First-principles data

[r2SCAN meta-GGA] LuYO₂(O₂) (#8): Raman shift of the strongest line = 909 1/cm, area % of the strongest Raman peak = 59, absolute Raman scattering efficiency of the strongest line = 540 ×10⁻⁹ per cm per sr, total Raman scattering efficiency = 910 ×10⁻⁹ per cm per sr, mean ε∞ = 3.92